Calculations on amorphous Sr<sub>0.5</sub>Si<sub>0.42</sub>Mg<sub>0.08</sub>O<sub>1.42</sub> with hybrid DFT (HSE06) (remark: a learned potential made the glass) yield a calculated gap with tail states of 5.311 eV. With hybrid DFT (HSE06), we obtain for amorphous AlSiLaO<sub>x</sub>N<sub>y</sub> (Al:Si:La = 39:39:22, O:N = 66:34) (remark: a learned potential made the glass) a calculated gap with tail states of 4.167 eV. Calculations on glassy Si–La–O (29.6 at.% Si, 4.4 at.% La and 65.9 at.% O) with DFT (r2SCAN) (remark: a learned potential made the glass) yield a calculated gap with tail states of 4.832 eV. With DFT (r2SCAN), we obtain for amorphous MgSiSrO<sub>x</sub>N<sub>y</sub> (Mg:Si:Sr = 48:36:16, O:N = 80:20) (remark: a learned potential made the glass) a calculated gap with tail states of 3.243 eV.